Computed values

the cubic CaO3Ti (100) surface in #221 (terminated by TiO2 over CaO, from the bulk band edges) was studied in HSE06, where its E_vac − E_VBM equals 6.46 eV.
the CuGaSTe (011) surface in #24 (terminated by S over Ga, from the bulk band edges) was studied in r²SCAN, where its E_vac − E_VBM equals 5.24 eV.
the K2Te3 (100) surface in #62 (terminated by Te over K2Te, from the bulk band edges) was studied in r2SCAN+rVV10, where its E_vac − E_VBM equals 4.90 eV.
Within r2SCAN+D3(BJ)-ATM, an isolated sheet of ordered HfPtS1.5Se2.5 (remark: doubtful) is found to have an E_vac − E_VBM of 5.81 eV.
Within HSE12s, the (11-20) surface of AgAuAl2O4 in P-6m2 (5.8 Å film) is found to have an E_vac − E_VBM of 5.12 eV.
the H2KNO3S (100) surface in #57 (terminated by O over S, from the bulk band edges) was studied in HSE06, where its E_vac − E_VBM equals 9.03 eV.
the ordered Mg0.5Zn0.5O (100) surface in #51 (10.6 Å thick) was studied in PBEsol, where its E_vac − E_VBM equals 5.20 eV.
Within r²SCAN, the GeN3P (100) surface in #4 is found to have an E_vac − E_VBM of 7.59 eV.
Within r²SCAN, the In3O8P2 (110) surface in #220 (terminated by half a layer of O over O (out of PO3), half a layer of In2P2O4, PO2 (out of PO3), half a layer of O and In4O2, from the bulk band edges) is found to have an E_vac − E_VBM of 7.63 eV.
the O6SnSr2V (001) surface in #14 (terminated by 2 O over SnV, from the bulk band edges) was studied in r2SCAN+U, where its E_vac − E_VBM equals 4.88 eV.
Within HSE06, the DyNaNiO6W (100) surface in #4 (terminated by O over O, O and Dy, from the bulk band edges) (remark: 4f levels left out) is found to have an E_vac − E_VBM of 7.12 eV.
Within optB88-vdW, the (100) surface of Ca2B2SiO7 in P-421m (3.5 Å film) is found to have an E_vac − E_VBM of 6.18 eV.
Within HSE06, the AlN4NbW2 (11-20) surface in #156 (4.5 Å thick) is found to have an E_vac − E_VBM of 3.47 eV.
Within HSE06, the ordered Cu2Hg0.6Zn0.4SnS4 (20-1) surface in #5 (terminated by Cu over S, Sn and CuS2, from the bulk band edges) is found to have an E_vac − E_VBM of 5.68 eV.
Within r2SCAN+rVV10, the AlBiSe4Zn (110) surface in #126 is found to have an E_vac − E_VBM of 5.33 eV.
the orthorhombic CaCsI3 (001) surface (terminated by 2 I over I, from the bulk band edges) was studied in r2SCAN+rVV10, where its E_vac − E_VBM equals 6.88 eV.